Calculated properties

TaHf2C3 (P-3m1) was studied in optB86b-vdW, where its volume of the conventional unit cell (6 atoms) equals 71.62 Å³ and its volume per atom equals 11.94 Å³. Within r2SCAN+rVV10, MgSi2H2Br2 (R-3m) is found to have a volume of the unit cell (hexagonal axes, Z = 3) of 438.7 Å³. LiBi2SbO6 (R3) was studied in PBEsol, where its volume of the conventional unit cell (hexagonal axes, Z = 3) equals 394.8 Å³. Sn2Ag2Ca (Fmmm) was studied in MACE-MPA-0 (machine-learned potential), where its volume of the unit cell equals 501.3 Å³ and its number of formula units Z equals 4. SrGa2O(BO3)2 (R-3c) was studied in r²SCAN, where its unit cell volume (hexagonal axes, Z = 6) equals 1055 Å³ and its volume per atom equals 14.65 Å³. alpha-tin selenide was studied in LDA, where its conventional cell volume (8 atoms) equals 205.2 Å³. PtPdRuTa (Pmmm) was studied in r²SCAN, where its unit-cell volume (4 atoms) equals 60.00 Å³ and its volume per atom equals 15.00 Å³. KO3 (I4/mcm) was studied in r²SCAN, where its conventional cell volume (Z = 8) equals 524.2 Å³. AlB2-type CaSi2 (P6/mmm) was studied in LDA, where its cell volume equals 57.82 Å³ and its number of formula units Z equals 1. ZrRhAlO5 (Pbca) was studied in r²SCAN, where its unit cell volume (64 atoms) equals 656.0 Å³ and its volume per atom equals 10.25 Å³. NiRuGe (P4/nmm) was studied in r2SCAN+rVV10, where its unit cell volume (Z = 2) equals 78.04 Å³. Within r²SCAN, calcium thiogallate (Cccm) is found to have a cell volume V (28 atoms) of 621.1 Å³.